{"compound": "orthorhombic HfY2O5", "space_group": "Pnma", "method": "r2SCAN", "position of the strongest Raman peak [cm⁻¹]": 367, "strongest Raman peak area as % of total spectral area": 16, "scattering efficiency of the strongest Raman line [×10⁻⁹ per cm per sr]": 46, "total Raman scattering efficiency [×10⁻⁹ per cm per sr]": 280, "mean optical dielectric constant": 4.00}
{"compound": "AgZn2AlO4", "space_group": "I-42m", "method": "r2SCAN", "position of the strongest Raman peak [cm⁻¹]": 688, "strongest Raman peak area as % of total spectral area": 52, "scattering efficiency of the strongest Raman line [×10⁻⁹ per cm per sr]": 98, "total Raman scattering efficiency [×10⁻⁹ per cm per sr]": 190, "mean optical dielectric constant": 4.17}
{"compound": "tetragonal NbRhO4", "space_group": "I41md", "method": "r2SCAN", "position of the strongest Raman peak [cm⁻¹]": 802, "strongest Raman peak area as % of total spectral area": 34, "scattering efficiency of the strongest Raman line [×10⁻⁹ per cm per sr]": 5100, "total Raman scattering efficiency [×10⁻⁹ per cm per sr]": 15000, "mean optical dielectric constant": 8.63}
{"compound": "Ca2TaWN5", "space_group": "Cmc21", "method": "r2SCAN", "position of the strongest Raman peak [cm⁻¹]": 79, "strongest Raman peak area as % of total spectral area": 18, "scattering efficiency of the strongest Raman line [×10⁻⁹ per cm per sr]": 2600, "total Raman scattering efficiency [×10⁻⁹ per cm per sr]": 14000, "mean optical dielectric constant": 6.96}
{"compound": "monoclinic zirconia", "experiment": "ZrO2 (phase not stated): electronic permittivity 4.8 (refractive index squared)", "method": "r2SCAN", "position of the strongest Raman peak [cm⁻¹]": 467, "strongest Raman peak area as % of total spectral area": 17, "scattering efficiency of the strongest Raman line [×10⁻⁹ per cm per sr]": 150, "total Raman scattering efficiency [×10⁻⁹ per cm per sr]": 890, "mean optical dielectric constant": 4.86}
{"compound": "monoclinic Hf3Sr2O8", "space_group": "C2/m", "method": "r2SCAN", "position of the strongest Raman peak [cm⁻¹]": 649, "strongest Raman peak area as % of total spectral area": 18, "scattering efficiency of the strongest Raman line [×10⁻⁹ per cm per sr]": 39, "total Raman scattering efficiency [×10⁻⁹ per cm per sr]": 220, "mean optical dielectric constant": 3.53}